Simulation summary

Compound & Space group & Method & Result \\
\hline
Al$_{2}$CuPd & Fm-3m & SevenNet-0 (machine-learned potential) & unit cell volume 223.6 Å³; number of atoms in the cell 16 \\
Mg$_{2}$K$_{2}$SbP & P4mm & r2SCAN+rVV10 & cell volume 167.7 Å³; number of formula units Z 1 \\
Na$_{5}$IO$_{6}$ & C2/m & DFT-PBE & unit cell volume 310.8 Å³; number of formula units Z 2 \\
SiBr$_{2}$ & P-1 & r2SCAN+D4 & unit-cell volume 176.8 Å³; number of formula units Z 2 \\